DFT results

| Formula | Space group | Method | Result | expt. |
|---|---|---|---|---|
| sodium thallium gallium bromide NaTl2GaBr4 | #10 | r²SCAN+rVV10 | E above hull 85 meV per atom; cohesive energy (E_coh) 2.87 eV/atom; density 5.38 g/cc; formation enthalpy with spin-orbit coupling -0.973 eV/atom | - |
| Na3Y2PuSe6 | C2/m | r²SCAN+rVV10 | E above hull 1 meV per atom; cohesive energy (E_coh) 4.58 eV/atom; density 5.22 g/cc; formation enthalpy with spin-orbit coupling -1.909 eV/atom | - |
| C13H14O2 | #4 | r²SCAN+rVV10 | E above hull 146 meV per atom; cohesive energy (E_coh) 4.97 eV/atom; density 1.35 g/cc | - |
| rubidium silver cerium bromide RbAgCeBr5 | #15 | r²SCAN+U | E above hull 45 meV per atom; density 3.95 g/cc | - |
| Li2PuGeSe4 | #10 | r²SCAN | E above hull 91 meV per atom; cohesive energy (E_coh) 3.72 eV/atom; density 5.93 g/cc; formation enthalpy with spin-orbit coupling -1.175 eV/atom | - |
| barium strontium tin sulfide Ba2SrSnS4 | #74 | r²SCAN+rVV10 | E above hull 79 meV per atom; cohesive energy (E_coh) 4.69 eV/atom; density 4.33 g/cc; formation enthalpy with spin-orbit coupling -1.917 eV/atom | - |
| C12H14Cl2N2 | Pnnm | r²SCAN+rVV10 | E above hull 213 meV per atom; cohesive energy (E_coh) 4.72 eV/atom; density 1.45 g/cc | - |
| C6H20CuMnO16 | #2 | r²SCAN+U+rVV10 | E above hull 48 meV per atom; density 2.10 g/cc | - |
| MnH2Cl2 | #12 | r²SCAN+U+rVV10 | E above hull 8 meV per atom; density 2.21 g/cc | - |
| PbCN2 | #62 | r²SCAN+rVV10 | E above hull 53 meV per atom; cohesive energy (E_coh) 5.07 eV/atom; density 6.61 g/cc; formation enthalpy with spin-orbit coupling 0.099 eV/atom | density 6.8 g/cm³ |
| Zn2FeTaO6 | P21/m | r²SCAN+U | E above hull 85 meV per atom; density 7.38 g/cc; formation enthalpy with spin-orbit coupling -2.155 eV/atom | - |
| thallium strontium tin oxide Tl2SrSnO6 | #146 | r²SCAN | E above hull 64 meV per atom; cohesive energy (E_coh) 4.20 eV/atom; density 8.10 g/cc; formation enthalpy with spin-orbit coupling -1.548 eV/atom | - |
| cesium cerium tin bromide CsCeSn2Br8 | #2 | r²SCAN+U | E above hull 64 meV per atom; density 3.95 g/cc | - |
| barium zinc chloride Ba2ZnCl6 | #14 | r²SCAN+rVV10 | E above hull 14 meV per atom; cohesive energy (E_coh) 4.04 eV/atom; density 3.78 g/cc | - |
| LiTl3U3Se8 | R-3m | r²SCAN+rVV10 | E above hull 41 meV per atom; cohesive energy (E_coh) 4.40 eV/atom; density 7.25 g/cc; formation enthalpy with spin-orbit coupling -1.154 eV/atom | - |
| Li2HfSe3 | C2/m | r²SCAN | E above hull 0.0 meV per atom; cohesive energy (E_coh) 4.38 eV/atom; density 5.79 g/cc; formation enthalpy with spin-orbit coupling -1.527 eV/atom | - |
| mercury nickel bromide HgNi2Br6 | #162 | r²SCAN+U+rVV10 | E above hull 26 meV per atom; density 5.70 g/cc; formation enthalpy with spin-orbit coupling -0.593 eV/atom | - |
| CaFeCmO4 | #36 | r²SCAN+U | E above hull 51 meV per atom; density 7.57 g/cc; M_tot 0.00 μB per formula unit; formation enthalpy with spin-orbit coupling -2.821 eV/atom | - |
| LaMgCrSnO6 | #7 | r²SCAN+U | E above hull 136 meV per atom; density 6.13 g/cc; formation enthalpy with spin-orbit coupling -2.683 eV/atom | - |
| C24H16Au2N8Pt | #2 | r²SCAN+rVV10 | E above hull 256 meV per atom; cohesive energy (E_coh) 5.29 eV/atom; density 3.06 g/cc; formation enthalpy with spin-orbit coupling 0.097 eV/atom | - |
| strontium ruthenium oxide SrRuO3 | #11 | r²SCAN | E above hull 67 meV per atom; cohesive energy (E_coh) 5.31 eV/atom; density 6.01 g/cc | SrRuO3 (orthorhombic perovskite, Pnma): density 6518 kg/m³ |
| K2Sc2P2O | #139 | r²SCAN | E above hull 6 meV per atom; cohesive energy (E_coh) 4.48 eV/atom; density 2.66 g/cc | - |
| graftonite Fe3(PO4)2 | P21/c | r²SCAN+U | E above hull 15 meV per atom; density 3.92 g/cc | Fe3(PO4)2 (sarcopside, P21/c): density 3.94 g/cm³ (calculated from X-ray cell) |
| lutetium bromide LuBr3 | #148 | r²SCAN+rVV10 | E above hull 0.0 meV per atom; cohesive energy (E_coh) 4.32 eV/atom; density 5.31 g/cc | density 5.17 g/cm³ (given as specific gravity) |